FeLiO$_4$P (Pnma, no. 62)
functional: optB88-vdW
Fe spin moment: 3.29 μ_B
expt.: ordered moment 3.8 μB (olivine, for Fe, neutron diffraction)

Cu$_2$Ga (P2$_1$/m, no. 11), NM calculation
functional: r²SCAN
atomic volume: 12 Å³/atom

MnP-type ZrTe (Pnma), at 300 K
functional: r²SCAN
median MFP of heat-carrying phonons: 29 nm
median velocity of the phonons responsible for heat conduction: 2.3 km/s
median relaxation time of heat-carrying phonons: 11 ps

Pd$_6$Te (R-3m, no. 166)
functional: r²SCAN
Pd 4d electron count per atom (filled states): 9.3
Pd 4d-band center vs. E$_F$ (occupied states): -2.58 eV
Te 5s electron count per atom (filled states): 1.7
Te 5s-band center vs. E$_F$ (occupied states): -12.73 eV
Te 5p electron count per atom (filled states): 3.8
Te 5p-band center vs. E$_F$ (occupied states): -5.48 eV

B$_2$Ir$_6$Sn$_5$ (P-62m, no. 189)
functional: r²SCAN
free-carrier plasma energy without interband screening: 3.25 eV
lowest unscreened intraband plasma energy over electric-field directions: 2.94 eV
fraction of incident sunlight absorbed by an opaque specimen: 49 %
visible transmittance T$_{vis}$ at a film thickness of 10 nm: 28 %
mean imaginary part of the interband dielectric function from 800 to 2500 nm: 30

Sr2Au5Al (I4mm)
functional: r²SCAN
mean Bader atomic volume of strontium: 19.6 Å^3
mean Bader atomic volume of gold: 30.6 Å^3
mean Bader atomic volume of aluminum: 7.6 Å^3

Ir$_5$V$_4$Zn (P4/mmm, no. 123)
functional: r²SCAN
shear modulus: 126 GPa
Young's modulus of elasticity: 324 GPa
ν: 0.29
mass density: 14.9 g/cm³
modulus of hydrostatic compression: 259 GPa
universal anisotropy index (5G_V/G$_R$ + K$_V$/K$_R$ − 6): 0.56

IrMnTe (F-43m, no. 216)
functional: MACE-MPA-0 (machine-learned potential)
VRH shear modulus G: 33.47 GPa
VRH Young's modulus: 92.11 GPa
second-order elastic constant C$_{11}$: 167.1 GPa
second-order elastic constant C$_{12}$: 102.2 GPa
second-order elastic constant C$_{44}$: 34.20 GPa
Voigt-Reuss-Hill Poisson ratio ν$_{VRH}$: 0.376

AlNOZn (Pmc2$_1$, no. 26)
functional: r²SCAN + spin-orbit coupling
undoped b-axis Seebeck coefficient at 900 K: -944 μV/K
intrinsic Seebeck coefficient along the c axis at 900 K: -807 μV/K

GaB4P4Sb (Imm2)
functional: PET-OMAD-S (machine-learned potential)
atomic volume: 14 Å³/atom

S$_2$SeSr$_3$ (Immm, no. 71)
functional: r²SCAN+rVV10
electron effective mass m$_n$* (density of states): 0.97 m_e
electron effective density of states (Nc) at 300 K: 2.4e+19 per cm³
energy difference between the first and second conduction bands: 0.63 eV
hole mass: 0.88 m_e
density-of-states mass m$_d$* for holes: 1.1 m_e
N$_V$ (300 K): 2.8e+19 per cm³

Cl$_6$GaSb (P2$_1$/c, no. 14)
functional: r²SCAN+rVV10
E$_{hull}$: 0.0 meV atom⁻¹
cohesive energy: 2.95 eV atom⁻¹
mass density: 2.98 g/cm³
ΔE$_f$ with SOC: -1.236 eV atom⁻¹